{"compound": "(110)-oriented Ag2In2SeS3 surface", "space_group": "C2", "system": "Se termination above In, from the bulk band edges", "method": "DFT-HSE06", "surface electron affinity χ [eV]": 4.77}
{"compound": "Cd4ZnS5", "system": "(010) slab, about 10 Å thick ({110} on the underlying cubic axes), with Se for the outermost S", "method": "DFT (LDA)", "electron affinity χ [eV]": 4.55}
{"compound": "Rh2S3", "space_group": "Pbcn", "system": "(100) surface, ending in S over Rh, from the bulk band edges", "method": "DFT-r2SCAN", "surface electron affinity χ [eV]": 4.86}
{"compound": "(001)-oriented ZnBeSe2 surface", "space_group": "P-4m2", "system": "a half layer of Be termination above Se, from the bulk band edges", "method": "DFT-HSE06", "surface electron affinity χ [eV]": 2.51}
{"compound": "(210)-oriented B1 AlN surface", "system": "AlN termination above AlN, from the bulk band edges", "method": "DFT-HSE06", "surface electron affinity χ [eV]": -0.46, "measured": "AlN (phase not stated): surface electron affinity 1.9 eV (clean surface, approximate)"}
{"compound": "(100)-oriented BaYNO surface", "space_group": "Pca21", "system": "7.1 Å film", "method": "HISS", "surface electron affinity χ [eV]": 1.18}
{"compound": "(100)-oriented InGaN2 surface", "space_group": "Pmc21", "system": "InN termination above GaN, from the bulk band edges", "method": "DFT-HSE06", "surface electron affinity χ [eV]": 3.73}
{"compound": "(110)-oriented PdO2 surface", "space_group": "Pnnm", "system": "O termination above O and 2 Pd, from the bulk band edges", "method": "DFT-HSE06", "surface electron affinity χ [eV]": 7.49}
{"compound": "(101)-oriented Ag2InGaTe4 surface", "space_group": "I-4", "system": "Ag termination above Te, from the bulk band edges", "method": "DFT-HSE06", "surface electron affinity χ [eV]": 4.23}
{"compound": "(11-20)-oriented RbMg(CO3)F surface", "space_group": "P-62m", "system": "2 Rb termination above 2 O, from the bulk band edges", "method": "DFT-HSE06", "surface electron affinity χ [eV]": -1.42}
{"compound": "(110)-oriented antifluorite Be2C surface", "system": "Be2C termination above Be2C, from the bulk band edges", "method": "DFT-HSE06", "surface electron affinity χ [eV]": 3.07}
{"compound": "HfPt2S3Se3", "space_group": "Cm", "system": "sheet, 3 layers", "method": "HSE06+D3", "remark": "doubtful", "surface electron affinity χ [eV]": 5.03}
{"compound": "C28H28Cu2I2N6S2", "space_group": "P-1", "system": "(01-1) surface, ending in 2 H (out of C2H2) over 2 C (out of C2H2) and C2H2, from the bulk band edges", "method": "DFT-HSE06", "surface electron affinity χ [eV]": 2.57}
{"compound": "(015)-oriented CdZnSe2 surface", "space_group": "Pnma", "system": "CdSe termination above Se, from the bulk band edges", "method": "r2SCAN+rVV10", "surface electron affinity χ [eV]": 4.30}
{"compound": "(10-12)-oriented LuCuS2 surface", "space_group": "P3m1", "system": "S termination above Cu, from the bulk band edges", "method": "DFT-HSE06", "surface electron affinity χ [eV]": 3.10}
{"compound": "Mg3Ga2S6", "space_group": "R3", "system": "(11-20) surface, ending in MgS2 over 2 Mg, from the bulk band edges", "method": "DFT-HSE06", "surface electron affinity χ [eV]": 3.36}